MACE-MPA-0+D3(BJ) (machine-learned potential) gives LuOPZn (R-3m, no. 166) a G_VRH of 57.01 GPa, a modulus of elasticity (Hill average) of 147.8 GPa, an elastic modulus C11 of 206.7 GPa, an elastic modulus C12 of 86.46 GPa, an elastic modulus C13 of 72.32 GPa and an elastic modulus C33 of 214.3 GPa. EAM (force field) gives Pd3PtTi4 (Fmm2, no. 42) a G_VRH of 34.88 GPa, a modulus of elasticity (Hill average) of 96.85 GPa, a highest zone-center phonon frequency of the computed cell of 277.5 cm-1, a mixing enthalpy with respect to Pmma TiPt and Pmma TiPd of 11.74 meV atom⁻¹, an isotropic Poisson ratio (VRH) of 0.388 and a vL (polycrystal) of 4.639 km s⁻¹. PET-MAD-S 1.6 (machine-learned potential) predicts that Ag6HgInMg4 (P2/m, no. 10) has a G_VRH of 21.09 GPa, a modulus of elasticity (Hill average) of 57.19 GPa, an isotropic Poisson ratio (VRH) of 0.356, a vL (polycrystal) of 3.436 km s⁻¹, an isotropic aggregate VS of 1.626 km s⁻¹ and a θD from elastic constants of 206.4 K. MACE-MPA-0 (machine-learned potential) predicts that BiCo2GaNb2 (I-42d, no. 122) has a G_VRH of 72.37 GPa, a modulus of elasticity (Hill average) of 190.6 GPa, an elastic modulus C11 of 272.0 GPa, an elastic modulus C12 of 120.0 GPa, an elastic modulus C13 of 122.0 GPa and an elastic modulus C33 of 288.7 GPa. PET-OMAD-S (machine-learned potential) predicts that Ta2WMoN4 (P3m1) has a G_VRH of 210.7 GPa, a modulus of elasticity (Hill average) of 524.2 GPa, an elastic modulus C11 of 575.5 GPa, an elastic modulus C12 of 208.8 GPa, an elastic modulus C13 of 199.6 GPa and an elastic modulus C33 of 715.8 GPa. PBEsol gives GeO3Zr (R3m, no. 160) a G_VRH of 40.66 GPa, a modulus of elasticity (Hill average) of 109.2 GPa, an elastic modulus C11 of 234.1 GPa, an elastic modulus C12 of 141.1 GPa and an elastic modulus C13 of 78.19 GPa. MACE-MPA-0 (machine-learned potential) predicts that B2CoIrSc (I-4m2, no. 119) has a G_VRH of 109.4 GPa, a modulus of elasticity (Hill average) of 274.8 GPa, an elastic modulus C11 of 321.8 GPa, an elastic modulus C12 of 140.1 GPa, an elastic modulus C13 of 125.8 GPa and an elastic modulus C33 of 267.6 GPa. PET-OMat-S (machine-learned potential) gives B8P6SbAs (Amm2) a G_VRH of 130.4 GPa, a modulus of elasticity (Hill average) of 297.6 GPa, a highest zone-center phonon frequency of the computed cell of 795.0 cm-1, a mixing enthalpy with respect to I-42m B4P3As and I-42m B4P3Sb of 7.145 meV atom⁻¹, an isotropic Poisson ratio (VRH) of 0.141 and an empirical Vickers hardness estimate of 19.70 GPa. PET-MAD-S 1.6 (machine-learned potential) predicts that CdCl2FrI (P4/mmm, no. 123) has a G_VRH of 13.10 GPa, a modulus of elasticity (Hill average) of 34.29 GPa, a highest zone-center phonon frequency of the computed cell of 181.6 cm-1, an isotropic Poisson ratio (VRH) of 0.309, a vL (polycrystal) of 3.009 km s⁻¹ and an isotropic aggregate VS of 1.583 km s⁻¹. Stillinger-Weber (force field) predicts that CdSe2Te2Zn3 (Cm, no. 8) has a G_VRH of 28.54 GPa, a modulus of elasticity (Hill average) of 74.50 GPa, an isotropic Poisson ratio (VRH) of 0.305, a vL (polycrystal) of 4.264 km s⁻¹, an isotropic aggregate VS of 2.259 km s⁻¹ and a θD from elastic constants of 251.2 K. EAM (force field) gives Co2Fe3Ni3Pt4 (P2/m, no. 10) a G_VRH of 50.89 GPa, a modulus of elasticity (Hill average) of 140.3 GPa, an isotropic Poisson ratio (VRH) of 0.378, a vL (polycrystal) of 4.271 km s⁻¹, an isotropic aggregate VS of 1.890 km s⁻¹ and a θD from elastic constants of 276.9 K. PET-MAD-S 1.6 (machine-learned potential) predicts that ScYZn6 (P4/mmm, no. 123) has a G_VRH of 30.42 GPa, a modulus of elasticity (Hill average) of 80.06 GPa, an elastic modulus C11 of 99.57 GPa, an elastic modulus C12 of 54.99 GPa, an elastic modulus C13 of 61.67 GPa and an elastic modulus C33 of 96.08 GPa. PET-OMat-S (machine-learned potential) predicts that AgAl2AuO4 (P-3m1, no. 164) ((2+2) SL) has a G_VRH of 71.24 GPa, a modulus of elasticity (Hill average) of 186.3 GPa and an isotropic Poisson ratio (VRH) of 0.308. PET-OMat-S (machine-learned potential) predicts that Cr5Co (Cmmm) has a G_VRH of 100.2 GPa, a modulus of elasticity (Hill average) of 256.5 GPa, an isotropic Poisson ratio (VRH) of 0.279, a vL (polycrystal) of 6.518 km s⁻¹, an isotropic aggregate VS of 3.607 km s⁻¹ and a θD from elastic constants of 530.7 K. SevenNet-l3i5 (machine-learned potential) gives CoNiPd2 (P-6m2, no. 187) a G_VRH of 55.24 GPa, a modulus of elasticity (Hill average) of 149.7 GPa, an elastic modulus C11 of 248.6 GPa, an elastic modulus C12 of 143.0 GPa, an elastic modulus C13 of 117.4 GPa and an elastic modulus C33 of 292.4 GPa. SevenNet-l3i5 (machine-learned potential) predicts that AlN2Ti3 (P6_3/mmc, no. 194) has a G_VRH of 97.66 GPa, a modulus of elasticity (Hill average) of 250.9 GPa, an elastic modulus C11 of 334.5 GPa, an elastic modulus C12 of 139.5 GPa, an elastic modulus C13 of 112.9 GPa and an elastic modulus C33 of 346.4 GPa.